1. BaPb2Ag3O6 [C2/m]: SOGGA ΔE_f -0.88 eV per atom
2. Pt₃Ir₂Al [Cmmm, orthorhombic]: r2SCAN+rVV10 (remark: doubtful: it includes the strain energy of another functional's geometry) ΔE_f -0.27 eV per atom
3. Be₂(AsO₄)(OH)·2H₂O [P2₁/c, monoclinic]: r2SCAN+rVV10 ΔE_f -1.68 eV per atom
4. LiAg₅Br₆ [P3m1, trigonal]: r2SCAN+rVV10 ΔE_f -0.57 eV per atom
5. copper iron sulfide [I4̄2d, tetragonal]: r2SCAN ΔE_f -0.54 eV per atom [measured: formation enthalpy -190.4 kJ/mol (tetragonal, 298 K)]
6. RbGaSnF6 [P3]: r2SCAN ΔE_f -2.79 eV per atom
7. C10H13Cl2N3O4 [P-1]: r2SCAN+rVV10 ΔE_f -0.40 eV per atom
8. Cr₆Rh₅Pt [Immm, orthorhombic]: r2SCAN ΔE_f -0.21 eV per atom
9. ZnGa₃ [Cmmm, orthorhombic]: r2SCAN ΔE_f 0.12 eV per atom
10. In₄AlP₂Sb₃ [C2, monoclinic]: LDA (remark: doubtful: it includes the strain energy of another functional's geometry) ΔE_f -0.15 eV per atom
11. titanium(IV) carbonate [P2₁/c, monoclinic]: r2SCAN ΔE_f -1.97 eV per atom
12. La2Ag6Zn [P-3m1]: r2SCAN ΔE_f -0.20 eV per atom
13. CsCu₅Se₃ [Pmma, orthorhombic]: r2SCAN ΔE_f -0.42 eV per atom
14. Pb₂BiNbO₆ [C2/m, monoclinic]: OFR2 ΔE_f -1.76 eV per atom
15. Ag₂Mg₂F₇ [Fd3̄m, cubic]: r2SCAN ΔE_f -2.65 eV per atom
16. PdAu₃Sn₆ [P3m1, trigonal]: r2SCAN ΔE_f -0.17 eV per atom
17. Y₄IrZn₃ [P4/mmm, tetragonal]: r2SCAN ΔE_f -0.52 eV per atom
18. C₆H₁₄ClNO [P2₁, monoclinic]: r2SCAN+rVV10 ΔE_f -0.31 eV per atom
19. Ca₃Fe₂O₅Cl₂ [I4/mmm, tetragonal]: r2SCAN+U+rVV10 ΔE_f -2.52 eV per atom
20. Ba2Pt2Au [Cmce]: r2SCAN ΔE_f -0.82 eV per atom
21. potassium sodium niobate [Amm2, orthorhombic]: LDA (remark: doubtful: it includes the strain energy of another functional's geometry) ΔE_f -2.85 eV per atom
22. Re₄S₂Se₅Te [P3m1, trigonal]: rev-vdW-DF2 ΔE_f -0.11 eV per atom
23. tetraarsenic pentasulfide [P2₁, monoclinic]: r2SCAN+D3(BJ)-ATM ΔE_f -0.18 eV per atom
24. CaCu₂SiS₄ [I4̄2m, tetragonal]: HSE06 ΔE_f -1.01 eV per atom
25. Ca₃Pd₆Sn₅ [Pmmn, orthorhombic]: r2SCAN ΔE_f -0.72 eV per atom
26. TiTaO₄ [P2₁/c, monoclinic]: N12 (remark: doubtful: it includes the strain energy of another functional's geometry) ΔE_f -2.80 eV per atom
27. Au₂SnTe₃ [Imm2, orthorhombic]: r2SCAN+rVV10 ΔE_f -0.04 eV per atom
28. NaAsS₂ [P2₁/c, monoclinic]: r2SCAN-L ΔE_f -0.71 eV per atom
29. δ-aluminum oxyhydroxide [Pmn2₁, orthorhombic]: r2SCANh ΔE_f -2.49 eV per atom [measured: Al2O3(H2O) (boehmite, Cmcm): formation enthalpy -1980.7 kJ/mol, or -2.5661 eV/atom (298 K)]
30. Cs₂Pd₃HfTe₆ [R3̄m, rhombohedral]: HSE06 ΔE_f -0.84 eV per atom
31. In2PtAg [P4/mmm]: SCAN+rVV10 ΔE_f -0.21 eV per atom
32. RbPdPu2S4 [Cmcm]: r2SCAN ΔE_f -1.71 eV per atom